Simulation summary

PBEsol run on NbTaN2 (Pmm2, No. 25) finished: CBM effective mass = 0.46 mₑ
r2SCAN+rVV10 run on C16H20F12O4 (P-1, No. 2) finished: CBM effective mass = 2.20 mₑ
AM05+U run on ZnSiGeO5 (C2/c, No. 15) finished: CBM effective mass = 0.35 mₑ
HSE06 run on SnLi2GeSe4 (Cm, No. 8) finished: CBM effective mass = 0.32 mₑ
PBEsol run on Be3HgS3Se (R3m) finished: CBM effective mass = 0.16 mₑ
r2SCAN+rVV10 run on Ho3SmK4Se8 (R-3m, No. 166) finished: CBM effective mass = 0.55 mₑ
PBEsol run on B6As5Sb (Pm, No. 6) (remark: doubtful) finished: CBM effective mass = 0.29 mₑ
N12 run on Cd3Pb3S2Se4 (P3m1) finished: CBM effective mass = 0.33 mₑ
r2SCAN run on Zn2VO3(PO4) (Cm) finished: CBM effective mass = 6.50 mₑ
r2SCAN+U run on Mn4CrF10 (R-3m) finished: CBM effective mass = 0.56 mₑ
MVS run on SnPtScLi (F-43m, No. 216) (remark: doubtful: the run may have ended in a false, metastable or unconverged electronic or spin state) finished: CBM effective mass = 1.40 mₑ
r2SCAN run on PdMgSr3O6 (R-3c, No. 167) finished: CBM effective mass = 7.60 mₑ